Simulation summary

Calculations on the HoHSe (11-22) surface [P-6m2] (outermost layer half a layer of HoHSe, subsurface HoHSe, from the bulk band edges) with r2SCAN meta-GGA (remark: 4f levels left out) yield a surface ionization energy of 4.57 eV.
With HSE06 hybrid DFT, we obtain for the (100) surface of Sr3Ti2VO9 [C2/m] (ending in half a plane of O over SrTi, from the bulk band edges) a surface ionization energy of 6.55 eV.
Calculations on the Cu₂AgPSe₄ (101) surface [I-42m] (outermost layer half a layer of Ag, subsurface Se, from the bulk band edges) with HSE06 hybrid DFT yield a surface ionization energy of 5.21 eV.
With r2SCAN+rVV10, we obtain for the silver chromium thiophosphate (010) surface [P2/c] (outermost layer Ag, subsurface 2 S, from the bulk band edges) a surface ionization energy of 5.80 eV.
With HSE06 hybrid DFT, we obtain for the (110) surface of Tl5Te2Cl [I4/mcm] (ending in half a plane of Tl4Te2 over 2 Tl, from the bulk band edges) a surface ionization energy of 4.13 eV.
With r2SCAN meta-GGA, we obtain for the GaAuO₂ (11-20) surface [R-3m] (outermost layer GaAuO2, subsurface GaAuO2, from the bulk band edges) a surface ionization energy of 4.76 eV.
Calculations on the (111) surface of C9H7BrCuN3O2 [P-1] (ending in CNH2Br over CuC4N2H, from the bulk band edges) with HSE06 hybrid DFT yield a surface ionization energy of 5.39 eV.
Calculations on the Ag₃RbTe₂ (111) surface [C2/m] (outermost layer Ag, subsurface Te, from the bulk band edges) with HSE06 hybrid DFT yield a surface ionization energy of 4.45 eV.
With HSE06 hybrid DFT, we obtain for the FeZnF₄ (110) surface [Cmmm] (outermost layer F, subsurface Fe, from the bulk band edges) a surface ionization energy of 6.24 eV.
With r2SCAN meta-GGA, we obtain for the (21-30) surface of GdInO3 [P63cm] (ending in In0.5O (out of GdInO3) over half a plane of O, GdIn0.5O (out of GdInO), half a plane of O and GdInO3, from the bulk band edges) a surface ionization energy of 5.76 eV.
With optB86b-vdW, we obtain for the orthorhombic indium tungstate (100) surface (film thickness 13.5 Å) a surface ionization energy of 8.28 eV.
Calculations on the ordered PbS₀.₂₅Se₀.₅Te₀.₂₅ (110) surface [P4/mmm] (film thickness 15.4 Å) with r2SCAN+rVV10 yield a surface ionization energy of 4.39 eV.
With HSE06 hybrid DFT, we obtain for the alpha-MnMoO4-type chromium vanadate (001) surface (outermost layer O (out of CrO), subsurface V, from the bulk band edges) a surface ionization energy of 8.79 eV.
Calculations on the LuLaB₂O₆ (100) surface [P-1] with r2SCAN meta-GGA yield a surface ionization energy of 5.76 eV.
With r2SCAN meta-GGA, we obtain for the Mg₃Rb₄H₁₀ (001) surface [Cmce] (outermost layer half a layer of H, subsurface Mg, from the bulk band edges) a surface ionization energy of 5.14 eV.
Calculations on the Ca₄GeSe₅ (100) surface [I4] (outermost layer GeSe, subsurface CaSe, from the bulk band edges) with HSE06 hybrid DFT yield a surface ionization energy of 5.36 eV.